Br3ClCs2Pb (#71)
functional: HSE06
computed minimum direct energy gap: 2.90 eV
computed SOC-corrected band gap: 2.06 eV
computed SOC-corrected minimum direct gap: 2.06 eV

AlGa3N4 (#8)
functional: r2SCAN
refractive index for light polarized along the c axis: 2.239
refractive index nb (E ∥ b): 2.241
refractive index with the optical electric field at polar angle 61° from the z-axis and azimuthal angle 0° from the x-axis: 2.274

Li2SeO4·H2O (#4)
functional: r2SCAN
modulus of elasticity in shear: 17.8 GPa
E: 43.5 GPa
transverse contraction ratio: 0.23
density ρ: 2.60 g cm⁻³
inverse volume compressibility: 26.4 GPa
universal elastic anisotropy (AU): 0.31
measured: density = 2.565 g/cm³

C8H12NNaO10 (#2)
functional: r2SCAN+rVV10
elastic constant C45: -1.7 GPa
elastic constant C46: 0.0 GPa
elastic constant C56: -0.6 GPa

Co2HfZnZr (#44), +0.75% uniaxial strain along [010]
functional: LDA
computed E_gap: 0.0 eV

Pd3V (#221), +4.5% uniaxial strain along [001]
functional: r2SCAN
remark: doubtful: the cells may be in different spin or electronic states, so their differences needn't come from the stated change
mean density of states in a window of roughly ±0.2 eV centred on EF: 0.886 states/eV per atom
mean Fermi velocity ⟨vF⟩: 2.954 10⁵ m/s
spin polarization near EF: 59.80 %
maximum atom-resolved spin moment: 1.747 μB
strain energy: -0.488 meV/atom
stress along the uniaxial loading direction (positive for tension): 6.755 GPa

NaTi5Se8 (C2/m), (010) surface, ending in NaTi5Se8 over NaTi5Se8
functional: r2SCAN
work function Φ: 4.4 eV

Cd4Te3S (Pmn21), S vacancy, in the growth that favours it most
functional: r2SCAN+rVV10 with HSE06 band edges
ΔEf(q = +2) with the Fermi energy at the VBM: 0.14 eV
ΔEf(q = +1) with the Fermi energy at the VBM: 1.17 eV
ΔEf(q = 0) with the Fermi energy at the VBM: 1.16 eV
ΔEf(q = -1) with the Fermi energy at the VBM: 2.82 eV
ΔEf(q = -2) with the Fermi energy at the VBM: 4.66 eV

AlInSeTe3Zn (#1)
functional: r2SCAN+SOC
undoped electrical conductivity over relaxation time along the best-conducting direction at 900 K: 0.0010 ×10¹⁸ per Ω m s
electrical conductivity divided by relaxation time (undoped, second-best conducting axis, 900 K): 0.00070 ×10¹⁸ per Ω m s
intrinsic conductivity per relaxation time σ/τ at 900 K along the least conductive axis: 0.00037 ×10¹⁸ per Ω m s

KLaO2 (#166)
functional: r2SCAN
modulus of elasticity in shear: 38.5 GPa
E: 97.9 GPa
transverse contraction ratio: 0.27
density ρ: 4.69 g cm⁻³
inverse volume compressibility: 67.5 GPa
universal elastic anisotropy (AU): 0.79
measured: density = 4.68 g/cm³ (α-NaFeO2 type, powder, directly measured, not X-ray density)

Y8GeSe3S3 (R-3m)
functional: r2SCAN
ΔHf: -1.9 eV per atom

H10NiSn2Zr6 (#190)
functional: r2SCAN
ΔHf: -0.5 eV per atom

As4Hf2Ni2Pt2Zr (#6)
functional: r2SCAN
elastic constant C11: 208 GPa
elastic constant C12: 98.7 GPa
elastic constant C13: 101 GPa
elastic constant C22: 214 GPa
elastic constant C23: 108 GPa
elastic constant C33: 243 GPa

SrTiPd6 (P4/mmm)
functional: r2SCAN+SOC
mean density of states in a window of roughly ±0.4 eV centred on EF: 0.548 states/eV per atom

single-layer Bi2Se3 supported on Cu (111)
functional: r2SCAN+rVV10
unrelaxed interfacial cleavage energy: 1.06 J/m²
monolayer–substrate separation: 2.24 Å
contact work function: 4.97 eV
change in vacuum level upon adsorption of the 2D material: -0.338 eV

B12H12Ni (#15)
functional: HSE06
computed minimum direct energy gap: 3.63 eV

Mn(H2PO4)2·2H2O (#14), (11-1) surface, terminated by H over a half-occupied layer of O, O, H, P, H, H2O, O, a half-occupied layer of O, H, H, O, O and O, from the bulk band edges
functional: r2SCAN+U+rVV10
surface ionization potential: 5.8 eV

Au4Br3Cl (#35)
functional: r2SCAN+rVV10
5d orbital population per Au atom (occupied states): 9.7
mean energy of the filled gold 5d states measured from the valence band edge: -3.38 eV
4p orbital population per Br atom (occupied states): 5.3
mean energy of the filled bromine 4p states measured from the valence band edge: -3.57 eV
3p orbital population per Cl atom (occupied states): 5.4
mean energy of the filled chlorine 3p states measured from the valence band edge: -4.22 eV

HfVO4 (C2/m), at 600 K
functional: r2SCAN+U
cubic force at classical thermal amplitudes (% of harmonic): 20
percentage share of four-phonon interactions in the scattering of heat-conducting phonons: 14
coherence contribution to lattice thermal conductivity in percent: 14

Ce2Cs2Se5 (#64)
functional: r2SCAN+rVV10
modulus of elasticity in shear: 16 GPa
E: 42 GPa

PSi2Te3Y6 (#12), +3% biaxial strain in the (001) plane
functional: PET-OMat-S (machine-learned potential)
mean atomic volume: 28 Å^3/atom

Cl6CsHgTa (#149)
functional: r2SCAN+rVV10
principal EFG component Vzz at the Cl site: 8.45 ×10²¹ V/m²
Cl-site field-gradient asymmetry parameter: 0.27
size of the Cl NMR quadrupolar coupling CQ: 16.7 MHz
Cl NQR frequency ν_NQR (highest line): 8.44 MHz

O8Pb2TeU (#14), (010) surface, terminated by O over Pb, from the bulk band edges
functional: HSE06
surface ionization potential: 7.1 eV

F6FeLa (#225), -1.6% biaxial strain in the (110) plane
functional: HSE06
density ρ: 3.356 g cm⁻³
nearest-neighbor distance averaged over all atoms: 1.970 Å
shortest Fe–neighbor distance in the first coordination shell: 1.909 Å
d_max from Fe to its first coordination shell: 1.936 Å
strain perpendicular to the (110) plane: 1.577 %